Calculated properties

We ran AMSET (on r2SCAN's bands) on ordered In₀.₂₅Ga₀.₇₅N (#26) (light: 520, lifetime: 1, gap: HSE06, bands: semilocal) and found that its electron mobility (μ_e) of the cell's absorber is 1994.6 cm2/V·s and its hole mobility in the cell is 65.6 cm2/V·s.
We ran AMSET (on r2SCAN's bands) on pyrite-type ZnSe₂ and found that its electron mobility (μ_e) of the cell's absorber is 49.9 cm2/V·s and its hole mobility in the cell is 53.4 cm2/V·s.
When AlLiGe₂As₄ (#82) (light: sun, lifetime: 1, gap: HSE06, bands: semilocal) is calculated with AMSET (on r2SCAN's bands), the electron mobility (μ_e) of the cell's absorber is 932.4 cm2/V·s and the hole mobility in the cell is 248.3 cm2/V·s.